* trigonal ordered Ge₀.₅SiSn₀.₅C [P3m1, trigonal]: PET-MAD-S 1.6 (machine-learned potential) unit cell volume (6 atoms) 92.56 Å³
* monoclinic Ga₄Al₂P₃As₃ [Cm, monoclinic]: MACE-MPA-0 (machine-learned potential) volume of the unit cell 535.1 Å³, number of atoms in the cell 24